hexagonal Ga$_{4}$Pd$_{6}$Ca [P$\bar{6}$m2] was studied in DFT-r2SCAN, where its cell volume equals 179.4 Å³ and its number of atoms in the cell equals 11.

cubic Fe$_{15}$Pt [Pm$\bar{3}$m] was studied in DFT-r2SCAN, where its cell volume (16 atoms) equals 192.6 Å³.

Within DFT-r2SCAN, hexagonal Y$_{4}$P$_{2}$Se$_{3}$ [P$\bar{6}$m2] is found to have a cell volume (9 atoms) of 243.5 Å³ and a volume per atom of 27.06 Å³.

rock-salt CaTe [Fm-3m] was studied in PET-OMAD-S (machine-learned potential), where its cell volume equals 249.0 Å³ and its number of formula units Z equals 4.

Within DFT-r2SCAN, orthorhombic Ru$_{5}$Zn$_{2}$Se$_{10}$S$_{2}$ [Pca2$_{1}$] is found to have a cell volume of 1368 Å³ and a number of formula units Z of 4.

Within PET-OMat-S (machine-learned potential), orthorhombic Mo$_{2}$Nb$_{4}$SiGe$_{3}$ [Amm2] is found to have a cell volume (20 atoms) of 325.6 Å³.

tetragonal Ga$_{3}$PAs$_{2}$ [I4/mmm] was studied in GFN1-xTB (tight binding), where its cell volume (12 atoms) equals 229.7 Å³ and its volume per atom equals 19.14 Å³.

Within r²SCAN+D3(BJ), TaMoS2Se2 [P2/m] is found to have a cell volume of 240.1 Å³ and a number of atoms in the cell of 12.

Zr2Ni7 [C2/m] was studied in EAM (force field), where its cell volume (Z = 2) equals 223.9 Å³.

SnGeTe2 [R-3m] was studied in DFT-PBE, where its cell volume (hexagonal axes) equals 357.1 Å³ and its number of formula units Z equals 3.

Within PBE+D3(BJ), beta-Ga$_{2}$O$_{3}$ [C2/m] is found to have a cell volume of 218.0 Å³, a number of atoms in the cell of 20 and a volume per atom of 10.90 Å³.

triclinic Si$_{6}$H$_{16}$O$_{4}$P$_{2}$ [P$\bar{1}$] was studied in SevenNet-0+D3(BJ) (machine-learned potential) (remark: doubtful: it relaxed to a cell whose proportions differ from the given one's by over 8%), where its cell volume (28 atoms) equals 324.3 Å³.